Crystal	Space group	System	Method	Result
Sr$_2$Te$_5$Br$_2$	No. 63	-	r2SCAN meta-GGA	smallest principal value of ħω_p 0.02 eV; intermediate principal plasma energy normalized to the largest 0.98; flat-surface solar absorptance 33 %; visible light transmittance of a film 10 nm thick 79 %; plasmonic quality factor −ε$_1$/ε$_2$ at 633 nm 5.82; reflectance at 633 nm 69 %
Hg9Sc2Ge4F24	P-1	wavelength: 633, thickness: 10	r2SCAN+D4	smallest principal value of ħω_p 0.00 eV; intermediate principal plasma energy normalized to the largest 1; optical transmission window width above the lowest-energy plasmon 2.89 eV; reflectance at 633 nm 53 %; plasmonic quality factor −ε$_1$/ε$_2$ at 633 nm 1.49; CIE 1976 lightness (L*) 79